[PBEsol] RuPt in P4/mmm (remark: doubtful): ΔE_mix vs. Fm-3m Pt and Fm-3m Ru = 14.96 meV/atom